{"compound": "Bi2InS4F", "space_group": "C2/m", "method": "r2SCAN+rVV10", "remark": "has imaginary modes; without LO-TO splitting", "ω_max(Γ) [cm^-1]": 329}
{"compound": "tetragonal intermetallic Zr₃CuZn₂", "space_group": "P4/mmm, tetragonal", "method": "MACE-MPA-0 (machine-learned potential)", "remark": "without LO-TO splitting", "ω_max(Γ) [cm^-1]": 171}
{"compound": "HfCr4In3", "space_group": "P4/mmm", "method": "PET-OMat-S (machine-learned potential)", "remark": "without LO-TO splitting", "ω_max(Γ) [cm^-1]": 199}
{"compound": "rhombohedral vanadium iridium carbide (V₂IrC)", "space_group": "R3m, rhombohedral", "method": "HSE06", "remark": "without LO-TO splitting", "ω_max(Γ) [cm^-1]": 756}
{"compound": "B4P2AsSb", "space_group": "P-4m2", "method": "r²SCAN", "remark": "without LO-TO splitting", "ω_max(Γ) [cm^-1]": 753}
{"compound": "Mg2HgZnSeTe3", "space_group": "Pmm2", "method": "PET-OMat-S (machine-learned potential)", "remark": "without LO-TO splitting", "ω_max(Γ) [cm^-1]": 267}
{"compound": "monoclinic C₄H₈Br₂CdN₈", "space_group": "P2₁/c, monoclinic", "method": "r2SCAN+rVV10", "remark": "without LO-TO splitting", "ω_max(Γ) [cm^-1]": 3612}
{"compound": "orthorhombic barium cobalt oxide (Ba₂CoO₄)", "space_group": "Pnma, orthorhombic", "method": "r2SCAN+U", "remark": "without LO-TO splitting", "ω_max(Γ) [cm^-1]": 723}